rhombohedral ordered Cd0.4Hg0.6Te (space group R3m) / N12 / unit cell volume (hexagonal axes): 1053 Å³ / number of atoms in the cell: 30 / volume per atom: 35.10 Å³
Tl2CdCoF6 (space group P4/mmm) / r²SCAN+U / unit-cell volume: 155.9 Å³ / number of atoms in the cell: 10 / volume per atom: 15.59 Å³
γ'-molybdenum monocarbide (space group P6_3/mmc) / r²SCAN+rVV10 / conventional cell volume: 83.20 Å³ / number of atoms in the cell: 8
hexagonal ordered SrAuGe0.5Si0.5 (space group P-6m2) / DFT (r2SCAN) / volume of the conventional unit cell (6 atoms): 149.6 Å³ / volume per atom: 24.94 Å³